Calculations on SrGe3Br6 (space group P3m1) with r²SCAN+rVV10 yield a cell volume V (Z = 1) of 316.4 Å³ and a volume per atom of 31.64 Å³. Calculations on NbMoCo (space group Cm) with r²SCAN yield a volume of the unit cell (24 atoms) of 352.0 Å³. With r²SCAN, we obtain for PbGe8Si3 (space group P3m1) a volume of the conventional unit cell of 280.5 Å³, a number of formula units Z of 1 and a volume per atom of 23.37 Å³. With PBEsol, we obtain for HfZrO (space group P3m1) a unit-cell volume (3 atoms) of 45.95 Å³.